Simulation summary

Q: What does MACE-MPA-0 (machine-learned potential) give for Chevrel-phase LaMo₆Se₈?
A: The cell volume (hexagonal axes, 45 atoms) is 969.1 Å³ and the volume per atom is 21.54 Å³.

Task: estimate the DFT-PBEsol result for cadmium oxide in P4₂/mmc.
Answer: cell volume (Z = 2) 63.89 Å³ and volume per atom 15.97 Å³

Task: estimate the DFT-r2SCAN result for Ga₆Co₅Fe in Immm.
Answer: cell volume 282.2 Å³, number of atoms in the cell 24 and volume per atom 11.76 Å³

Task: estimate the SevenNet-l3i5+D3(BJ) (machine-learned potential) result for AlGa₂LuO₆ in R3.
Answer: cell volume (hexagonal axes) 307.6 Å³ and number of formula units Z 3

Q: What does optB86b-vdW give for Nb in Im-3m?
A: The cell volume is 35.58 Å³ and the number of atoms in the cell is 2.

Task: estimate the r2SCAN+rVV10 result for HfSe₂S in P-1.
Answer: cell volume 178.4 Å³ and number of atoms in the cell 8

Task: estimate the r2SCAN+rVV10 result for C₆H₁₁ClNO₂Rh in P-1.
Answer: cell volume 458.5 Å³, number of formula units Z 2 and volume per atom 10.42 Å³

Q: What does r2SCAN+rVV10 give for ReCl₂F₆ in Pc?
A: The cell volume (18 atoms) is 320.0 Å³.